| compound | symmetry | theory | result |
|---|---|---|---|
| KCrP₂O₅S₂ | C2, no. 5 | r2SCAN meta-GGA | absolute value of the nuclear quadrupole coupling constant of chromium 9.77 MHz; position of the highest-frequency peak in the chromium NQR spectrum 4.92 MHz; zz component of the P electric-field-gradient tensor in its principal axis system 5.20 ×10²¹ V/m²; phosphorus electric field gradient (EFG) asymmetry parameter 0.50; zz component of the S electric-field-gradient tensor in its principal axis system 15.8 ×10²¹ V/m²; sulfur electric field gradient (EFG) asymmetry parameter 0.66 |
| Rb₂SrZn₃F₁₂ | R3̄m, no. 166 | r2SCAN meta-GGA | absolute value of the nuclear quadrupole coupling constant of strontium 61.8 MHz; position of the highest-frequency peak in the strontium NQR spectrum 10.3 MHz; zz component of the Zn electric-field-gradient tensor in its principal axis system 2.40 ×10²¹ V/m²; zinc electric field gradient (EFG) asymmetry parameter 0.73; absolute value of the nuclear quadrupole coupling constant of zinc 7.09 MHz; position of the highest-frequency peak in the zinc NQR spectrum 1.96 MHz |
| RbCaSnCl5 | C2/c | r2SCAN+rVV10 | absolute value of the nuclear quadrupole coupling constant of calcium 1.62 MHz; position of the highest-frequency peak in the calcium NQR spectrum 0.321 MHz; zz component of the Sn electric-field-gradient tensor in its principal axis system 5.72 ×10²¹ V/m²; tin electric field gradient (EFG) asymmetry parameter 0.79 |
| LaNi₃Al₉ | R32, no. 155 | r2SCAN meta-GGA | absolute value of the nuclear quadrupole coupling constant of nickel 2.77 MHz; position of the highest-frequency peak in the nickel NQR spectrum 1.39 MHz |
| C₁₅H₁₂BrNO₂S | P1̄, no. 2 | r2SCAN+rVV10 | absolute value of the nuclear quadrupole coupling constant of sulfur 26.9 MHz; position of the highest-frequency peak in the sulfur NQR spectrum 14.4 MHz; zz component of the Br electric-field-gradient tensor in its principal axis system 72.2 ×10²¹ V/m²; bromine electric field gradient (EFG) asymmetry parameter 0.11; absolute value of the nuclear quadrupole coupling constant of bromine 539 MHz; position of the highest-frequency peak in the bromine NQR spectrum 270 MHz |
| Mg₂Rh₅PtB₂ | P4/mbm, no. 127 | r2SCAN meta-GGA | absolute value of the nuclear quadrupole coupling constant of boron 0.524 MHz; position of the highest-frequency peak in the boron NQR spectrum 0.276 MHz |
| LiCeOSe | P4/nmm, no. 129 | r2SCAN meta-GGA | absolute value of the nuclear quadrupole coupling constant of oxygen 0.314 MHz; position of the highest-frequency peak in the oxygen NQR spectrum 0.085 MHz; zz component of the Se electric-field-gradient tensor in its principal axis system -0.98 ×10²¹ V/m²; selenium electric field gradient (EFG) asymmetry parameter 0.89 |
| TaVO₅ | P4/n, no. 85 | r2SCAN meta-GGA | absolute value of the nuclear quadrupole coupling constant of vanadium 3.50 MHz; position of the highest-frequency peak in the vanadium NQR spectrum 0.750 MHz |
| Zr₃NiIrAuAl₃ | P6̄, no. 174 | r2SCAN meta-GGA | absolute value of the nuclear quadrupole coupling constant of nickel 10.1 MHz; position of the highest-frequency peak in the nickel NQR spectrum 5.05 MHz; zz component of the Al electric-field-gradient tensor in its principal axis system -0.74 ×10²¹ V/m²; aluminum electric field gradient (EFG) asymmetry parameter 0.50; absolute value of the nuclear quadrupole coupling constant of aluminum 2.63 MHz; position of the highest-frequency peak in the aluminum NQR spectrum 0.753 MHz |
| NbCrCo | Imma | r2SCAN meta-GGA | absolute value of the nuclear quadrupole coupling constant of chromium 6.44 MHz; position of the highest-frequency peak in the chromium NQR spectrum 3.42 MHz; zz component of the Co electric-field-gradient tensor in its principal axis system -3.06 ×10²¹ V/m²; cobalt electric field gradient (EFG) asymmetry parameter 0.81; absolute value of the nuclear quadrupole coupling constant of cobalt 31.0 MHz; position of the highest-frequency peak in the cobalt NQR spectrum 6.18 MHz |
| Mg2VCo5B2 | P4/mbm | r2SCAN meta-GGA | absolute value of the nuclear quadrupole coupling constant of vanadium 3.72 MHz; position of the highest-frequency peak in the vanadium NQR spectrum 0.797 MHz; zz component of the B electric-field-gradient tensor in its principal axis system -0.19 ×10²¹ V/m²; boron electric field gradient (EFG) asymmetry parameter 0.04; absolute value of the nuclear quadrupole coupling constant of boron 0.189 MHz; position of the highest-frequency peak in the boron NQR spectrum 0.095 MHz |
| K₂CeAs₂O₆ | P3̄m1, no. 164 | r2SCAN meta-GGA | absolute value of the nuclear quadrupole coupling constant of oxygen 5.75 MHz; position of the highest-frequency peak in the oxygen NQR spectrum 1.72 MHz |
| SrBiTaO6 | P-31c | r2SCAN meta-GGA | absolute value of the nuclear quadrupole coupling constant of bismuth 78.1 MHz; position of the highest-frequency peak in the bismuth NQR spectrum 13.0 MHz; zz component of the Ta electric-field-gradient tensor in its principal axis system 6.10 ×10²¹ V/m²; tantalum electric field gradient (EFG) asymmetry parameter 0.00; absolute value of the nuclear quadrupole coupling constant of tantalum 467 MHz; position of the highest-frequency peak in the tantalum NQR spectrum 100 MHz |
| PdPtB | Fdd2, no. 43 | r2SCAN meta-GGA | absolute value of the nuclear quadrupole coupling constant of boron 0.477 MHz; position of the highest-frequency peak in the boron NQR spectrum 0.263 MHz |
| La₃Al₅O₁₂ garnet | - | r2SCAN meta-GGA | absolute value of the nuclear quadrupole coupling constant of oxygen 2.57 MHz; position of the highest-frequency peak in the oxygen NQR spectrum 0.718 MHz |
| CoNbTe₂ | P2₁/c, no. 14 | r2SCAN+rVV10 | absolute value of the nuclear quadrupole coupling constant of niobium 69.3 MHz; position of the highest-frequency peak in the niobium NQR spectrum 11.5 MHz |